Computed values

crystal & space group & theory & elastic shear modulus [GPa] & Young modulus [GPa] & Poisson's ratio ν & ρ [g cm⁻³] & bulk modulus [GPa] & A^U \\
\hline
K7NbAs4 & Pmn21 & r2SCAN+rVV10 & 6.7 & 18.2 & 0.35 & 2.91 & 19.2 & 6.7 \\
Ir$_{2}$LaMg$_{2}$ & #139 & r²SCAN & 20.5 & 57.3 & 0.40 & 9.18 & 93.5 & 4.2 \\
Tb6IrBr10 & P-1 & r2SCAN+rVV10 & 13.4 & 33.5 & 0.25 & 6.13 & 21.6 & 1.3 \\
MnNiO$_{6}$Y$_{2}$ & #12 & r2SCAN+U & 63.8 & 171 & 0.34 & 5.92 & 177 & 1.7 \\